Simulation summary

- Cs3CdCl5 (No. 140): r2SCAN+rVV10 isochoric heat capacity (50 K) 134.1 J/(mol K), isochoric heat capacity (100 K) 183.6 J/(mol K), isochoric heat capacity (200 K) 210.6 J/(mol K), isochoric heat capacity (298 K) 217.8 J/(mol K), isochoric heat capacity (600 K) 223.2 J/(mol K), isochoric heat capacity (1000 K) 224.1 J/(mol K)
- SnGe2Se3 (No. 156): r2SCAN+rVV10 isochoric heat capacity (50 K) 72.6 J/(mol K), isochoric heat capacity (100 K) 120.0 J/(mol K), isochoric heat capacity (200 K) 141.0 J/(mol K), isochoric heat capacity (298 K) 145.8 J/(mol K), isochoric heat capacity (600 K) 148.8 J/(mol K), isochoric heat capacity (1000 K) 149.4 J/(mol K)
- KNaS2O7 (No. 2): r2SCAN meta-GGA isochoric heat capacity (50 K) 52 J/(mol K), isochoric heat capacity (100 K) 99 J/(mol K), isochoric heat capacity (200 K) 152 J/(mol K), isochoric heat capacity (298 K) 185 J/(mol K), isochoric heat capacity (600 K) 236 J/(mol K), isochoric heat capacity (1000 K) 258 J/(mol K)
- BeZnSi2P4 (No. 82): r2SCAN meta-GGA isochoric heat capacity (50 K) 20.0 J/(mol K), isochoric heat capacity (100 K) 61.6 J/(mol K), isochoric heat capacity (200 K) 125.6 J/(mol K), isochoric heat capacity (298 K) 158.4 J/(mol K), isochoric heat capacity (600 K) 187.2 J/(mol K), isochoric heat capacity (1000 K) 195.2 J/(mol K)
- Co2(OH)3Br (C2/m): r2SCAN+U isochoric heat capacity (50 K) 29.7 J/(mol K), isochoric heat capacity (100 K) 68.4 J/(mol K), isochoric heat capacity (200 K) 117.9 J/(mol K), isochoric heat capacity (298 K) 146.7 J/(mol K), isochoric heat capacity (600 K) 181.8 J/(mol K), isochoric heat capacity (1000 K) 196.2 J/(mol K)
- half-Heusler ZrIrAs: r2SCAN meta-GGA isochoric heat capacity (50 K) 18.9 J/(mol K), isochoric heat capacity (100 K) 46.8 J/(mol K), isochoric heat capacity (200 K) 65.7 J/(mol K), isochoric heat capacity (298 K) 70.5 J/(mol K), isochoric heat capacity (600 K) 73.8 J/(mol K), isochoric heat capacity (1000 K) 74.4 J/(mol K)
- gadolinium borate (GdBO3) (No. 15): r2SCAN meta-GGA isochoric heat capacity (50 K) 11.0 J/(mol K), isochoric heat capacity (100 K) 30.5 J/(mol K), isochoric heat capacity (200 K) 59.5 J/(mol K), isochoric heat capacity (298 K) 79.5 J/(mol K), isochoric heat capacity (600 K) 107.5 J/(mol K), isochoric heat capacity (1000 K) 118.0 J/(mol K)
- zinc-blende AlAs (F-43m): r2SCAN meta-GGA isochoric heat capacity (50 K) 9.8 J/(mol K), isochoric heat capacity (100 K) 22.8 J/(mol K), isochoric heat capacity (200 K) 38.2 J/(mol K), isochoric heat capacity (298 K) 43.8 J/(mol K), isochoric heat capacity (600 K) 48.2 J/(mol K), isochoric heat capacity (1000 K) 49.2 J/(mol K); vs expt.: heat capacity = 45.8 J/(mol K) (298.15 K)
- La3BeInS7 (No. 173): r2SCAN meta-GGA isochoric heat capacity (50 K) 77 J/(mol K), isochoric heat capacity (100 K) 167 J/(mol K), isochoric heat capacity (200 K) 246 J/(mol K), isochoric heat capacity (298 K) 272 J/(mol K), isochoric heat capacity (600 K) 292 J/(mol K), isochoric heat capacity (1000 K) 296 J/(mol K)
- Sc3CuO (Cmcm): r2SCAN meta-GGA isochoric heat capacity (50 K) 20.5 J/(mol K), isochoric heat capacity (100 K) 61.0 J/(mol K), isochoric heat capacity (200 K) 100.0 J/(mol K), isochoric heat capacity (298 K) 112.5 J/(mol K), isochoric heat capacity (600 K) 121.5 J/(mol K), isochoric heat capacity (1000 K) 123.5 J/(mol K)
- ZnMn3O7 (R-3): r2SCAN+U isochoric heat capacity (50 K) 16 J/(mol K), isochoric heat capacity (100 K) 55 J/(mol K), isochoric heat capacity (200 K) 138 J/(mol K), isochoric heat capacity (298 K) 191 J/(mol K), isochoric heat capacity (600 K) 249 J/(mol K), isochoric heat capacity (1000 K) 265 J/(mol K)
- Y2CoIn8 (No. 123): r2SCAN meta-GGA isochoric heat capacity (50 K) 129 J/(mol K), isochoric heat capacity (100 K) 218 J/(mol K), isochoric heat capacity (200 K) 257 J/(mol K), isochoric heat capacity (298 K) 266 J/(mol K), isochoric heat capacity (600 K) 273 J/(mol K), isochoric heat capacity (1000 K) 274 J/(mol K)